Simulation summary

A P dopant on a Te site (P(Te)) in A15 Nb₃Te (1 out of 8) was studied in DFT-PBEsol, where its ΔE_sub equals -0.94 eV.
A Se dopant on a S site (Se(S)) (site 2 of 10) in InZn₃AgS₅ (P1) (1 out of 20) was studied in DFT-r2SCAN, where its ΔE_sub equals 0.31 eV.
Si substituting for P in PNO (P32) (1 in 18) was studied in DFT-HSE06, where its ΔE_sub equals 0.16 eV.
Within r²SCAN+D3(BJ), an O dopant on a C site (O(C)) (next to 3 Ta and 3 Zr) in WTa₂Zr₂C₅ (C2/m) (1 out of 15) is found to have a ΔE_sub of -3.30 eV.
A Hf dopant on an Ir site (Hf(Ir)) (13-fold site) in Ir₃Si (I4/mcm) (1 out of 24) was studied in r²SCAN+SOC (remark: doubtful: it includes the strain energy of another functional's geometry), where its ΔE_sub equals -1.57 eV.
Within DFT (LDA), Sb substituting for Sn in Ti3Sn (Pm-3m) (1 in 8) (remark: doubtful: it includes the strain energy of another functional's geometry) is found to have a ΔE_sub of -0.26 eV.
Hf substituting for Y in YScB4 (P6/mmm) (1 in 9) was studied in vdW-DF3-opt2, where its ΔE_sub equals -0.94 eV.
Within DFT-r2SCAN, Pb substituting for Al in Cs2LiAlCl6 (Fm-3m) (1 in 4) is found to have a ΔE_sub of 3.17 eV.
Within r²SCAN+rVV10, a Pb dopant on a Ge site (Pb(Ge)) (site 1 of 2) in Pd₂Ge (P31m) (1 out of 9) is found to have a ΔE_sub of 1.62 eV.
Within DFT-HSE06, a Zn dopant on a Ga site (Zn(Ga)) in Ga₃Sc₁₀As₃ (P6̄2m) (1 out of 6) is found to have a ΔE_sub of 1.20 eV.
Within DFT-PBEsol, an Al dopant on a Ga site (Al(Ga)) in GaRh₂Sc₄ (R3̄m) (1 out of 4) is found to have a ΔE_sub of 0.38 eV.
Within DFT (LDA), a Bi dopant on an In site (Bi(In)) (4-fold site) in In₃S₄ (I4₁/amd) (1 out of 12) (remark: doubtful: it includes the strain energy of another functional's geometry) is found to have a ΔE_sub of 1.10 eV.